Computed values

* Ag₂MgF₈ (space group P2₁/c, #14): DFT-r2SCAN average on-site harmonic force constant for silver 484 N/m, average on-site harmonic force constant for magnesium 163 N/m, average on-site harmonic force constant for fluorine 137 N/m